Computed values

CaF₅Ti in C2/c, no. 15
functional: r2SCAN+U shifted to the HSE06 gap
long-wavelength refractive index: 1.46
high-frequency dielectric constant ε∞: 2.13
index of refraction n for 589 nm light: 1.47
long-wavelength birefringence: 0.046
589 nm birefringence: 0.048
Abbe number: 68

C₁₆H₁₆NO₂Ru in P1̄, no. 2
functional: r2SCAN+rVV10
hole effective mass at 10° from the a axis: 7.3 m_e
mh* (12° from b): 39 m_e

Ce₆PbRu₂ in C2/m, no. 12
functional: r²SCAN
spin polarisation of the current: -9 %

Al₂Ga₈Mg in Cmmm, no. 65
functional: HSE
calculated band gap Eg: 0.00 eV

Sc4LiCu in Cmmm
functional: GGA-PBEsol
formation energy from the elements: 0.01 eV atom⁻¹

SrNi6Ga4 in P-6m2
functional: r²SCAN
electric field gradient (EFG) Vzz at strontium nuclei: -1.76 ×10²¹ V/m²
quadrupole asymmetry parameter for strontium: 0.00
magnitude of the Sr quadrupole coupling constant: 13.0 MHz
position of the highest-frequency peak in the strontium NQR spectrum: 2.16 MHz

B₆S in Pmna, no. 53
functional: r2SCAN+rVV10
compression modulus: 157 GPa

LaPdYZn in F4̄3m, no. 216
functional: DFT-LDA
average volume per atom: 22.2 Å3/atom

zinc-blende indium phosphide, vacancy–P defect pair (VIn–PIn)
functional: r²SCAN
remark: P_In–v_In can rearrange into a lower defect; v_In can rearrange into a lower defect
binding energy Eb (P_{In} (q = +2) + V_{In} (q = -2) → (P_{In}-V_{In}) (q = 0), positive if bound): 1.46 eV
binding energy Eb (P_{In} (q = +2) + V_{In} (q = -3) → (P_{In}-V_{In}) (q = -1), positive if bound): 1.83 eV

CsMnSn3O8 in P1
functional: r2SCAN+U
electron effective mass mn* (density of states): 0.38 m_e
CB effective density of states at room temperature: 5.9e+18 per cm³
energy separation to the next conduction band of the same spin: 0.37 eV
hole mass: 7.0 m_e
hole density-of-states effective mass: 7.5 m_e
300 K effective density of valence-band states NV: 5.1e+20 per cm³

MgN₄NbTi₂(021) in Cmmm, no. 65
functional: r²SCAN
surface energy σ: 1.29 J/m^2

melt-quenched amorphous Ge₀.₃₁Se₀.₂₅Sb₀.₂₃Te₀.₂₁
functional: r2SCAN+rVV10
remark: a learned potential made the glass
mass density: 5.39 g/cm³

C₄H₁₃Cl₂N₅O₂ in C2/c, no. 15
functional: r2SCAN+rVV10
C11: 16.2 GPa
C12: 7.3 GPa
C13: 11.4 GPa
C22: 45.1 GPa
C23: 19.9 GPa
C33: 41.0 GPa

C₃₂H₂₂CuN₈O₄S₄ in P1, no. 1, at 4 GPa
functional: r2SCAN+D3(BJ)
electron effective mass m*: 2.28 m_e

AgLaSSe₂Sr in Cmcm, no. 63, F-on-S substitution (FS)
functional: r2SCAN+rVV10 with HSE06 band edges
remark: further charges may be stable
(+/-) defect level above the top of the valence band: 1.73 eV
(+/-) defect level below the bottom of the conduction band: 0.58 eV

YInAl in P-6m2
functional: r²SCAN
CIE L*: 79
CIELAB a* (+ red, − green): -3
CIELAB b* (+ yellow, − blue): -2
C*: 3

Mo₄PdZr₉ in P6₃/mmc, no. 194
functional: r²SCAN
electric field gradient (EFG) Vzz at palladium nuclei: 14.8 ×10²¹ V/m²
quadrupole asymmetry parameter for palladium: 0.00
magnitude of the Pd quadrupole coupling constant: 236 MHz
position of the highest-frequency peak in the palladium NQR spectrum: 70.9 MHz

GaInSSe in P3̄m1, no. 164
functional: r2SCAN+rVV10 and r2SCAN
vibrational frequency with the highest IR intensity: 262 cm^-1
integrated intensity of the strongest infrared absorption band: 470 km/mol
IR intensity summed over all modes: 783 km/mol
highest polar LO phonon frequency: 302 cm^-1

Ga₂MnNiRh₂(110) in Immm, no. 71
functional: r²SCAN
surface energy σ: 1.84 J/m^2

hexagonal Na3Sb in P63/mmc, on the r2SCAN+rVV10 structure
functional: HSE
calculated band gap Eg: 1.02 eV
lab value: band gap = 1.1 eV (α)

B2 NiMn in Pm-3m, +0.5% biaxial strain in the (001) plane
functional: DFT-LDA
orbital part of the moment on the most strongly magnetic element: 0.014 μ_B
E(ε) − E(0): -0.001 meV atom⁻¹
mean in-plane stress (negative in compression): 0.220 GPa

Ga-1212 (Cu₂GaO₇Sr₂Y)
functional: r²SCAN
shear modulus G: 64 GPa
Young's modulus E: 164 GPa

InMgPt₂ in I4/mmm, no. 139
functional: GGA-PBEsol
electronic density of states near the Fermi level (within about 0.4 eV): 0.280 states/eV per atom

BrIP₂Sr₄ in R3̄m, no. 166
functional: r2SCAN+rVV10
compression modulus: 34 GPa